{"formula": "Cd₄PTe₂Br", "sg": "Pmm2, #25", "xc": "PW91", "cell volume [Å³]": 270.0, "number of formula units Z": 1}
{"formula": "L10 FePt", "sg": "P4/mmm", "xc": "MACE-MPA-0 (machine-learned potential)", "cell volume [Å³]": 28.16, "number of formula units Z": 1}
{"formula": "NbMo3SSe7", "sg": "Pm", "xc": "GFN1-xTB (tight binding)", "remark": "doubtful: it relaxed to a cell whose proportions differ from the given one's by over 8%", "cell volume [Å³]": 227.6, "number of atoms in the cell": 12}
{"formula": "MoAg7", "sg": "I4/mmm", "xc": "r²SCAN", "remark": "not the ground state", "cell volume [Å³]": 282.7, "number of formula units Z": 2}
{"formula": "GaSc₃", "sg": "I4/mmm, #139", "xc": "r²SCAN", "cell volume [Å³]": 169.4, "number of atoms in the cell": 8}
{"formula": "Ti7Al", "sg": "P4/mmm", "xc": "PET-OMat-S (machine-learned potential)", "cell volume [Å³]": 136.2, "number of formula units Z": 1}
{"formula": "potassium thioarsenate (K₃AsS₄)", "sg": "I4̄3m, #217", "xc": "r2SCAN+D3(BJ)-ATM", "cell volume [Å³]": 436.9, "number of formula units Z": 2}
{"formula": "titanium orthosilicate (TiSiO₄)", "sg": "F4̄3m, #216", "xc": "GGA-PBEsol", "cell volume (Z = 4) [Å³]": 494.5}
{"formula": "VTiSiC", "sg": "P3̄m1, #164", "xc": "r²SCAN", "cell volume (8 atoms) [Å³]": 96.00}
{"formula": "iron antimonate (FeSbO₄)", "sg": "P2₁/c, #14", "xc": "r2SCAN+rVV10", "cell volume [Å³]": 132.0, "number of formula units Z": 2}
{"formula": "AlInPt₂", "sg": "I4/mcm, #140", "xc": "GGA-PBE", "cell volume [Å³]": 271.8, "number of formula units Z": 4, "volume per atom [Å³]": 16.99}
{"formula": "Ti₄Ge₇TcF₃₂", "sg": "P1, #1", "xc": "r2SCAN+U+rVV10", "cell volume (44 atoms) [Å³]": 606.3}
{"formula": "wurtzite magnesium telluride", "xc": "r2SCAN-L", "cell volume (Z = 2) [Å³]": 133.4}
{"formula": "Cu₄MgLu", "sg": "F4̄3m, #216", "xc": "r²SCAN", "cell volume [Å³]": 356.6, "number of formula units Z": 4, "volume per atom [Å³]": 14.86}
{"formula": "Zn₇S₃Se₄", "sg": "Imm2, #44", "xc": "r²SCAN", "cell volume [Å³]": 596.9, "number of atoms in the cell": 28, "volume per atom [Å³]": 21.32}
{"formula": "Mg2CdO3", "sg": "C2/c", "xc": "ωB97X", "cell volume [Å³]": 261.5, "number of atoms in the cell": 24}
{"formula": "ordered TiGa₀.₅Al₀.₅", "sg": "P4/mmm, #123", "xc": "GGA-PBE", "cell volume [Å³]": 63.88, "number of atoms in the cell": 4}
{"formula": "Cd₂Pd", "sg": "I4/mcm, #140", "xc": "rSCAN", "cell volume [Å³]": 237.7, "number of formula units Z": 4}
{"formula": "In₃B₃N₄P₂", "sg": "Amm2, #38", "xc": "r2SCAN+D3(BJ)", "cell volume [Å³]": 368.9, "number of formula units Z": 2}
{"formula": "Ca₂₃GeSb₈B₈O₂₄", "sg": "P3, #143", "xc": "r2SCANh", "cell volume [Å³]": 1173, "number of atoms in the cell": 64}
{"formula": "K₄BrCl₃", "sg": "Pm3̄m, #221", "xc": "GGA-PBE", "cell volume [Å³]": 271.2, "number of formula units Z": 1, "volume per atom [Å³]": 33.89}
{"formula": "In₄GaAs₂Sb₃", "sg": "Cm, #8", "xc": "r²SCAN", "cell volume [Å³]": 625.9, "number of formula units Z": 2}
{"formula": "SnMgNa₂", "sg": "P6₃/mmc, #194", "xc": "MACE-MPA-0+D3(BJ) (machine-learned potential)", "cell volume [Å³]": 208.1, "number of formula units Z": 2}
{"formula": "SrCaTi2O6", "sg": "P4/mmm", "xc": "PW91", "cell volume [Å³]": 119.6, "number of formula units Z": 1}